{"formula": "monoclinic YAl3N4", "sg": "C2/m", "xc": "SevenNet-l3i5+D3(BJ) (machine-learned potential)", "volume of the unit cell [Å³]": 316.8, "number of formula units Z": 4}
{"formula": "cubic CsKRbIrH6", "sg": "F-43m", "xc": "HSE", "volume of the unit cell [Å³]": 674.5, "number of formula units Z": 4}
{"formula": "hexagonal Lu5Si3B", "sg": "P63/mcm", "xc": "r²SCAN", "volume of the unit cell (18 atoms) [Å³]": 363.8}
{"formula": "rhombohedral KIBr2", "sg": "R-3m", "xc": "GGA-PBEsol", "volume of the unit cell (hexagonal axes, 12 atoms) [Å³]": 576.7}
{"formula": "monoclinic C10H8I4N2Pd", "sg": "P21/c", "xc": "r2SCAN+rVV10", "volume of the unit cell [Å³]": 851.5, "number of formula units Z": 2, "volume per atom [Å³]": 17.03}
{"formula": "triclinic H2InI5", "sg": "P1", "xc": "vdW-DF2", "volume of the unit cell [Å³]": 323.8, "number of atoms in the cell": 8, "volume per atom [Å³]": 40.47}
{"formula": "hexagonal TiN", "sg": "P-62m", "xc": "r²SCAN", "volume of the unit cell [Å³]": 63.08, "number of atoms in the cell": 6}
{"formula": "akatoreite (Mn9Al2Si8O24(OH)8)", "xc": "r2SCAN+U", "volume of the unit cell (Z = 1) [Å³]": 615.4}
{"formula": "cubic RbPt2", "sg": "Fd-3m", "xc": "GGA-PBE", "volume of the unit cell (Z = 8) [Å³]": 505.7}
{"formula": "cubic Ba3PCl3", "sg": "Pm-3m", "xc": "GGA-PBEsol", "volume of the unit cell [Å³]": 250.3, "number of atoms in the cell": 7}
{"formula": "Er5Si4", "sg": "Pnma", "xc": "r²SCAN", "volume of the unit cell [Å³]": 802.4, "number of atoms in the cell": 36}
{"formula": "cubic LiAg3TiS4", "sg": "P-43m", "xc": "MS-B86bl", "volume of the unit cell [Å³]": 210.4, "number of atoms in the cell": 9}
{"formula": "trigonal ZrTe2", "sg": "P-3m1", "xc": "rev-vdW-DF2", "volume of the unit cell [Å³]": 92.76, "number of formula units Z": 1, "volume per atom [Å³]": 30.92}
{"formula": "rhombohedral RbErS2", "sg": "R-3m", "xc": "r2SCAN+rVV10", "volume of the unit cell (hexagonal axes, Z = 3) [Å³]": 316.1}
{"formula": "Ba8Sr", "sg": "Cmcm", "xc": "r²SCAN", "volume of the unit cell [Å³]": 2370, "number of atoms in the cell": 36}
{"formula": "Sn2Pt2S6TeSe", "sg": "P1", "xc": "r2SCAN+D3(BJ)", "volume of the unit cell (12 atoms) [Å³]": 266.0}